Crystal, Space group, Functional, Unit cell volume (Z = 2) [Å³], Volume per atom [Å³]
U2BN, P21/m, r2SCAN, 113.6, 14.20